According to r2SCAN+rVV10, C6H5NO7PbS in #2 has an energy above hull of 331 meV/atom, a cohesive energy of 4.83 eV/atom, a density of 3.24 g/cm³ and a formation energy with spin-orbit coupling of -0.581 eV/atom.
According to r2SCAN+U, RbBa2VF8 in #10 has an electron density of states mass of 9.2 m_e, an effective density of conduction states at 300 K of 7.1e+20 per cm³, a distance to the next conduction band of its spin of 2.02 eV, a distance to the conduction bottom of the other spin of 1.16 eV, a hole density of states mass of 17 m_e and an effective density of valence states at 300 K of 1.8e+21 per cm³.
According to r2SCAN meta-GGA, PrPt2B2C in #139 has a states at the Fermi level per eV per atom of its element (Pr 5d) of 0.58, a states at the Fermi level per eV per atom of its element (Pt 5d) of 0.27, a states at the Fermi level per eV per atom of its element (B 2p) of 0.19 and a states at the Fermi level per eV per atom of its element (C 2p) of 0.14.
At the r2SCAN meta-GGA level, HfTaNi2Al2 in #36 shows a density of 10.15 g/cm³, an energy above competing phases of 76 meV/atom, a cohesive energy of 5.64 eV/atom and a states at Fermi level of 0.79 per eV per atom.
At the r2SCAN meta-GGA level, CaCu2S2 in #164 shows a mean static permittivity of 12.6, a mean polar phonon of 37 meV and a mean phonon of 22 meV.
According to r2SCAN meta-GGA, Mg2RhGa8 in #123 has a reflectance (450 nm) of 77 %, a reflectance (550 nm) of 79 %, a reflectance (633 nm) of 77 % and a reflectance (650 nm) of 77 %.
At the HSE06 + spin-orbit coupling level, Sr5As2P6 in #12 shows a undoped Seebeck coefficient (900 K) of -429 μV/K.
According to r2SCAN meta-GGA, Zn2SiF8 in #12 has an energy of formation of -2.91 eV/atom.
At the r2SCAN on a learned potential's paths level, O migration by the vacancy mechanism in GdCu2O4 in C2/c (charge: -2, path: the easiest that leads in all three directions) shows a migration barrier in all three directions of 0.87 eV.
At the HSE06 hybrid DFT level, the (001) surface of BiGaAl2O6 in C2/c (ending in O over O and Al, from the bulk band edges) shows a surface ionization energy of 7.19 eV.
At the r2SCAN+D3(BJ)-ATM level, C16H12N8Se2 in #2 shows a volume of 10.6 Å³/atom.
At the r2SCAN + spin-orbit coupling level, KLi2NbSe4 in #121 shows a valence split off energy of 0.20 eV, a valence spin splitting of 39 meV, a valence spin splitting coefficient α of 0.38 eV Å and a conduction spin splitting of 0.00 meV.
At the r2SCAN meta-GGA level, Ta2CrSi6 in #21 shows a net moment of 0.00 μB/atom.
According to r2SCAN+rVV10, Ti2NiB2 in #65 (remark: the magnetic order is undecided) has a largest atomic moment of 0.23 μB, a magnetisation of 0.00 T, a size of the spin polarisation at Fermi level of 0.00 % and a lead of parallel spins over the best other order of -3 meV per magnetic atom.
According to r2SCAN+rVV10, C9H12Cl2N4 in #2 has an electrons per atom (filled shells, C 2p) of 2.7, a band centre from the valence band top (filled shells, C 2p) of -5.28 eV, an electrons per atom (filled shells, H 1s) of 0.6, a band centre from the valence band top (filled shells, H 1s) of -5.91 eV, an electrons per atom (filled shells, N 2p) of 3.7 and a band centre from the valence band top (filled shells, N 2p) of -4.75 eV.
According to r2SCAN meta-GGA, Sc3AsSe2 in #12 has an elastic constant (C46) of 20.3 GPa.
According to r2SCAN meta-GGA, orthorhombic-I ZrO2 in Pbca has a field gradient Vzz (Zr) of 5.10 ×10²¹ V/m², a field gradient's asymmetry (Zr) of 0.30, a quadrupole coupling size (Zr) of 21.7 MHz and a highest NQR line (Zr) of 6.40 MHz.
At the r2SCAN meta-GGA level, Ta2MoRh in P4/mmm shows an electrons per atom (filled shells, Ta 5d) of 3.8, a band centre from the Fermi level (filled shells, Ta 5d) of -2.97 eV, an electrons per atom (filled shells, Mo 4d) of 5.4, a band centre from the Fermi level (filled shells, Mo 4d) of -2.54 eV, an electrons per atom (filled shells, Rh 4d) of 8.2 and a band centre from the Fermi level (filled shells, Rh 4d) of -3.57 eV.
At the r2SCAN meta-GGA level, Sc5ZrZn6 in #65 shows a nearest neighbours (Sc–Zn) of 2.87 Å and a nearest neighbours (Zr–Zn) of 2.89 Å.
At the r2SCAN meta-GGA level, Y2RuPt3Ge4 in #115 shows a bulk modulus of 153 GPa.
According to r2SCAN+rVV10, BaMgS2 in #14 has a volume of 25.3 Å³/atom.
According to HSE06+BSE, a (11-20)-oriented surface of SrBeAsH in #156 (4.0 Å slab) has a binding energy of the lowest direct exciton of 1.283 eV and an energy of the lowest bright exciton of 1.570 eV.
At the r2SCAN+rVV10 level, a film of cubic SrO (100) on cubic ScN (100) shows a work of separation of 0.573 J/m², a shortest distance across of 2.14 Å and an interface dipole of -1.31 eV.
According to r2SCAN meta-GGA, Ba4In6O13 in #45 has a largest Pockels coefficient of 1.59 pm/V, a largest n3r of 15.0 pm/V and a largest n3r over the permittivity along the field of 0.91 pm/V.